DFT results

ordered In₂.₅Ga₀.₅Sn in Pbam; r2SCAN; mean Bader basin volume (In): 25.7 Å³; mean Bader basin volume (Ga): 20.7 Å³; mean Bader basin volume (Sn): 27.7 Å³
Sr3W5N12 in Ia-3d; r2SCAN; mean Bader basin volume (Sr): 16.1 Å³; mean Bader basin volume (W): 11.2 Å³; mean Bader basin volume (N): 14.5 Å³
Cs₃Cm(PO₄)₂ in P-3m1; r2SCAN; mean Bader basin volume (Cs): 33.1 Å³; mean Bader basin volume (Cm): 17.6 Å³; mean Bader basin volume (P): 2.8 Å³; mean Bader basin volume (O): 16.9 Å³
LaPdGe2 in Cmcm; r2SCAN; mean Bader basin volume (La): 22.5 Å³; mean Bader basin volume (Pd): 20.3 Å³; mean Bader basin volume (Ge): 21.0 Å³
Ca2Zn3Ga4Ge in P-4m2; r2SCAN; mean Bader basin volume (Ca): 14.5 Å³; mean Bader basin volume (Zn): 18.6 Å³; mean Bader basin volume (Ga): 20.8 Å³; mean Bader basin volume (Ge): 22.8 Å³
Ag3VO4 in Pmn21; r2SCAN; mean Bader basin volume (Ag): 19.3 Å³; mean Bader basin volume (V): 7.5 Å³; mean Bader basin volume (O): 13.6 Å³
Ba2Pd2Zn15 in R-3m; r2SCAN; mean Bader basin volume (Ba): 24.9 Å³; mean Bader basin volume (Pd): 18.9 Å³; mean Bader basin volume (Zn): 16.2 Å³
NaLiMoCl₆ in P-31c; r2SCAN+U; mean Bader basin volume (Na): 9.5 Å³; mean Bader basin volume (Li): 3.6 Å³; mean Bader basin volume (Mo): 12.4 Å³; mean Bader basin volume (Cl): 31.1 Å³
Pd₂Au₂Sn in Imma; r2SCAN; mean Bader basin volume (Pd): 15.8 Å³; mean Bader basin volume (Au): 19.7 Å³; mean Bader basin volume (Sn): 17.0 Å³
Ti₃Bi in P2₁/m; r2SCAN; mean Bader basin volume (Ti): 15.3 Å³; mean Bader basin volume (Bi): 29.7 Å³
barium bromate in Fdd2; r2SCAN; mean Bader basin volume (Ba): 24.1 Å³; mean Bader basin volume (Br): 16.6 Å³; mean Bader basin volume (O): 17.5 Å³
Ba₂RhPtIn₆ in Immm; r2SCAN; mean Bader basin volume (Ba): 30.6 Å³; mean Bader basin volume (Rh): 22.6 Å³; mean Bader basin volume (Pt): 26.7 Å³; mean Bader basin volume (In): 28.7 Å³